Calculated properties

[DFT-r2SCAN] monoclinic Mg7Ga2Al2 (C2/m, no. 12): electronic DOS at the Fermi energy = 0.36 per eV per atom
[DFT-r2SCAN] orthorhombic ScHf2Al3 (Imma, no. 74): Hf–Al nearest-neighbor distance = 2.93 Å, Sc–Al nearest-neighbor distance = 2.98 Å
[WC] Ca2Ag (I4/mmm): average DOS within approximately ±0.2 eV of the Fermi level = 0.885 states/eV per atom, mean Fermi velocity ⟨vF⟩ = 4.274 10⁵ m/s
[DFT-r2SCAN] TaMoNi6 (Pmm2): reflectivity for light of wavelength 450 nm = 61 %, reflectivity for light of wavelength 550 nm = 60 %, reflectivity for light of wavelength 633 nm = 60 %, reflectivity for light of wavelength 650 nm = 60 %